compound & symmetry & method & result \\
\hline
ZnAl2GeN4 & I-42m & r2SCAN & unit-cell volume 173.8 Å³; number of atoms in the cell 16 \\
zinc-blende BeS & - & PET-MAD-S 1.6 (machine-learned potential) & unit-cell volume (8 atoms) 115.4 Å³ \\